Calculated properties

Crystal & Space group & Theory & Result \\
\hline
AgGd$_2$Ge$_2$ & P4/mbm, no. 127 & PET-OMat-S (machine-learned potential) & unit cell volume (10 atoms) 225.5 Å³; volume per atom 22.55 Å³ \\
FeCu$_4$Pd$_4$ & I4/mmm, no. 139 & SevenNet-0 (machine-learned potential) & volume of the unit cell 241.9 Å³; number of formula units Z 2 \\